First-principles data

In2BrCl (Pm) / TPSSh / enthalpy of mixing ΔH_mix from the Cmcm end members InCl and InBr 6.606 meV per atom